| compound | space group | method | result |
|---|---|---|---|
| MoZr2N2 | #129 | r2SCAN meta-GGA | volume of the unit cell (20 atoms) 257.0 Å³ |
| MoTiS2Se2 | #156 | DFT-LDA | unit cell volume 110.6 Å³; number of formula units Z 1 |
| NbTaAs2 | #166 | r2SCAN meta-GGA | volume of the unit cell (hexagonal axes) 217.4 Å³; number of formula units Z 3 |
| AlCoSe3 | #160 | r2SCAN+rVV10 | unit cell volume (hexagonal axes) 310.8 Å³; number of formula units Z 3; volume per atom 20.72 Å³ |
| Ge3As2Te6 | #166 | r2SCAN+rVV10 | unit cell volume (hexagonal axes, Z = 3) 894.3 Å³; volume per atom 27.10 Å³ |
| TlInZnSiTe4 | I222 | BEEF-vdW | cell volume V (Z = 2) 522.2 Å³ |
| Al3PSb2 | I-4m2 | PET-OMat-S (machine-learned potential) | unit cell volume (12 atoms) 321.4 Å³ |
| Fe6SiB2 | #71 | r2SCAN meta-GGA | cell volume V 359.3 Å³; number of formula units Z 4 |
| TiAu3Al8 | C222 | EAM (force field) | unit cell volume 455.0 Å³; number of atoms in the cell 24 |
| RuScSr2O6 | #14 | r2SCAN+rVV10 | unit cell volume 251.2 Å³; number of atoms in the cell 20 |
| V2O3 | C2/c | r2SCAN+U | conventional cell volume 202.8 Å³; number of formula units Z 4 |
| GaBrCl2 | P1 | PET-OMAD-S+D3(BJ) (machine-learned potential) | unit cell volume 186.1 Å³; number of formula units Z 2 |